DFT results

compound	symmetry	case	functional	result
Li3N	Pm-3m	-1.5% uniaxial strain along [001]	r²SCAN	E_strain 1.773 meV per atom; σ_uniaxial (tensile > 0) -2.221 GPa
orthorhombic ordered In0.25Al0.75Sb	#25	[100] axis strained uniaxially by +0.8%	r²SCAN	E_strain 0.480 meV per atom; σ_uniaxial (tensile > 0) 0.621 GPa
ReO3-type tungsten trioxide	-	sheared by +2.25% between the [001] and [110] axes	CHGNet 0.3.0 (machine-learned potential)	E_strain 1.086 meV per atom; shearing stress 1.062 GPa
InAl3Sb3As	P3m1	-1% biaxial strain in the (11-20) plane	PET-MAD-S 1.6 (machine-learned potential)	E_strain 1.894 meV per atom; average in-plane stress (tensile positive) -1.052 GPa